First-principles data

cubic LiTiPtIn in F-43m
functional: MACE-MPA-0 (machine-learned potential)
v_L (polycrystal): 4.744 km/s
transverse sound velocity v_t of the polycrystalline aggregate: 2.487 km/s
elastic Debye temperature θ_D: 327.9 K

tetragonal Mn5Co in P4/mmm
functional: r2SCAN
electric field gradient (EFG) V_zz at cobalt nuclei: 1.06 ×10²¹ V/m²
η of the EFG at Co: 0.00
magnitude of C_Q(Co): 10.7 MHz
highest zero-field quadrupole resonance frequency of the Co nuclei: 2.30 MHz

CrTi(PO4)3 in P1
functional: r²SCAN+U
mean atomic volume: 13 Å^3/atom

orthorhombic LaRuGa in Pnma
functional: r2SCAN
formation energy from the elements: -0.5 eV/atom